Calculated properties

Calculations on cubic antiperovskite Ca3GeO (Pm-3m) with LDA yield a conventional cell volume (Z = 1) of 97.87 Å³ and a volume per atom of 19.57 Å³.
Calculations on lead tungsten oxide (Pb2WO5) (Cc) with r2SCAN+rVV10 yield a conventional cell volume (32 atoms) of 469.1 Å³ and a volume per atom of 14.66 Å³.
Calculations on La3Pt8Sn3 (C2/m) with r2SCAN yield a conventional cell volume (Z = 2) of 593.9 Å³.
With LDA, we obtain for Ga3AlP2Sb2 (R3m) a conventional cell volume (hexagonal axes) of 570.5 Å³ and a number of formula units Z of 3.
With PBE+D3(BJ), we obtain for sodium lithium barium phosphide (NaLiBa2P2) (P-62m) a conventional cell volume of 475.0 Å³, a number of formula units Z of 3 and a volume per atom of 26.39 Å³.
With PBEsol, we obtain for Nb11Fe (Immm) a conventional cell volume (Z = 2) of 404.2 Å³.
Calculations on scandium indium sulfide (Sc2In2S) (R-3m) with PBEsol yield a conventional cell volume (hexagonal axes, 15 atoms) of 327.1 Å³ and a volume per atom of 21.81 Å³.
Calculations on AcTaO4 (Pnma) with r2SCAN yield a conventional cell volume of 1026 Å³ and a number of atoms in the cell of 72.
With r2SCAN+U+rVV10, we obtain for lithium molybdenum bromide (Li3MoBr8) (P2) a conventional cell volume of 614.2 Å³, a number of formula units Z of 2 and a volume per atom of 25.59 Å³.
Calculations on indium phosphide (InP) (P42/mnm) with r2SCAN+D3(BJ) yield a conventional cell volume of 214.2 Å³, a number of formula units Z of 4 and a volume per atom of 26.78 Å³.
Calculations on LuH2Se2Cl (P21/m) with LDA (remark: doubtful: it relaxed to a cell whose proportions differ from the given one's by over 8%) yield a conventional cell volume of 216.6 Å³ and a number of formula units Z of 2.
With PET-OMat-S (machine-learned potential), we obtain for BaMgIn2Ge (Imm2) a conventional cell volume of 283.9 Å³ and a number of formula units Z of 2.
Calculations on Ga8AlInAs2P8 (C2) with MACE-MPA-0 (machine-learned potential) yield a conventional cell volume of 879.1 Å³ and a number of atoms in the cell of 40.
With r2SCAN, we obtain for SrPdPtIn5 (Imm2) a conventional cell volume of 377.9 Å³ and a number of formula units Z of 2.
Calculations on potassium indium germanide (KInGe) (P4/nmm) with r2SCAN yield a conventional cell volume (6 atoms) of 175.3 Å³.
With r2SCAN, we obtain for Mg5Ru4In (P4/mmm) a conventional cell volume of 163.2 Å³ and a number of atoms in the cell of 10.
Calculations on MnBe intermetallic (Pm-3m) with r2SCAN yield a conventional cell volume of 20.26 Å³ and a number of atoms in the cell of 2.
With r2SCAN, we obtain for lanthanum bismuth aluminum oxide (La2BiAlO6) (C2/m) a conventional cell volume of 275.0 Å³, a number of formula units Z of 2 and a volume per atom of 13.75 Å³.
With SevenNet-l3i5 (machine-learned potential), we obtain for AuCuSn2 intermetallic (Pnnm) a conventional cell volume (8 atoms) of 173.1 Å³.
With r2SCAN, we obtain for MoRe3Os4 intermetallic (Pmm2) a conventional cell volume of 115.5 Å³, a number of atoms in the cell of 8 and a volume per atom of 14.44 Å³.
Calculations on tantalum vanadium nitride (TaVN2) (Imm2) with PBE yield a conventional cell volume of 78.82 Å³ and a number of formula units Z of 2.
With LDA, we obtain for SnSiGe2 (Pmm2) a conventional cell volume (4 atoms) of 96.77 Å³.
Calculations on Heusler MnPd2Ge (Fm-3m) with PBEsol yield a conventional cell volume (16 atoms) of 229.2 Å³.
Calculations on Pt2Au3 intermetallic (R-3m) with EAM (force field) yield a conventional cell volume (hexagonal axes) of 261.4 Å³ and a number of formula units Z of 3.